Computed values

| crystal | space group | functional | result |
|---|---|---|---|
| Fe3Ga2Si4 | Cmcm | PBEsol+DMFT at 600 K with a fixed double counting | magnetic-ion character at the poorer band edge in DMFT, set to 0 if gapless or if a wide band determines the gap 0.00 % |
| ZrBiO4 | P2/c, No. 13 | G0W0 with spin-orbit coupling | computed band gap Eg 1.06 eV |